crystal  symmetry  functional  result
hexagonal MoRh9  P-6m2, no. 187  r²SCAN  unit-cell volume (Z = 1) 139.4 Å³
monoclinic Tl2Cu2Zr3S8  C2/m, no. 12  r²SCAN  cell volume V (Z = 2) 679.2 Å³
Ta3Nb5  Pmmm  PBEsol  unit-cell volume 140.4 Å³; number of formula units Z 1
orthorhombic LaCmS3  Pnma, no. 62  r²SCAN  volume of the conventional unit cell (20 atoms) 482.6 Å³
hexagonal Os6ZnB3  P-6m2, no. 187  PBE  cell volume (10 atoms) 120.1 Å³; volume per atom 12.01 Å³
rhombohedral Ta4Re  R-3m, no. 166  OFR2  unit cell volume (hexagonal axes) 254.4 Å³; number of atoms in the cell 15; volume per atom 16.96 Å³
ferroelectric LiNbO3  R3c, no. 161  PBE  volume of the conventional unit cell (hexagonal axes, 30 atoms) 326.2 Å³; volume per atom 10.87 Å³
trigonal GaSc3N3As  P3m1, no. 156  PET-MAD-S 1.6 (machine-learned potential)  unit-cell volume (8 atoms) 128.6 Å³